- Ca3Ga2Te2O12 [I41/acd]: r2SCAN unit-cell volume 1971 Å³, number of formula units Z 8
- Mg2YAu2 [I4/mmm]: MACE-MPA-0 (machine-learned potential) cell volume 216.9 Å³, number of formula units Z 2
- calcium scandate (CaSc2O4) [Pnma]: PBEsol volume of the unit cell (Z = 4) 323.2 Å³, volume per atom 11.54 Å³
- rocksalt tantalum carbide [Fm-3m]: r2SCAN+rVV10 unit cell volume (Z = 4) 88.31 Å³
- L12 ThRh3: HSEsol cell volume V 66.52 Å³, number of formula units Z 1, volume per atom 16.63 Å³
- ZrTi2N3 [P-3m1]: PET-OMAD-S (machine-learned potential) volume of the conventional unit cell 60.69 Å³, number of atoms in the cell 6
- Tl2CuMgCl5 [Cmc21]: r2SCAN+rVV10 cell volume V 897.1 Å³, number of atoms in the cell 36, volume per atom 24.92 Å³
- HgGeSe2 [Pmn21]: PET-MAD-S 1.6+D3(BJ) (machine-learned potential) (remark: doubtful: it relaxed to a cell whose proportions differ from the given one's by over 8%) conventional cell volume 197.7 Å³, number of atoms in the cell 8
- LaFePtSi2 [I-4m2]: PBE conventional cell volume (10 atoms) 172.3 Å³
- Sr8Co8O23 [I4/mmm]: r2SCAN unit cell volume (78 atoms) 893.1 Å³
- FeSc2TaS6 [P-31m]: HSE06 volume of the conventional unit cell (Z = 1) 203.1 Å³
- MgZr2OsCu2 [P-3m1]: r2SCAN volume of the conventional unit cell 99.84 Å³, number of atoms in the cell 6
- chalcopyrite BeSnP2: r2SCAN+rVV10 unit-cell volume 316.1 Å³, number of atoms in the cell 16
- In3GaN2SbP [Cm]: optPBE-vdW unit cell volume 347.9 Å³, number of formula units Z 2
- VMoGeSi3 [Amm2]: PBEsol unit cell volume (12 atoms) 160.5 Å³, volume per atom 13.37 Å³
- Sn5C [I-4m2]: r2SCAN unit cell volume 337.3 Å³, number of atoms in the cell 12